{"compound": "CsCoO2", "space_group": "Pna21", "method": "HSE06", "HSE06 band gap [eV]": 3.17}